Simulation summary

We ran AFQMC on the volume (against r²SCAN) on O₆Sn₂Zr (P3̄1m) and found that its ΔV/V (AFQMC − DFT) is -1.1 %.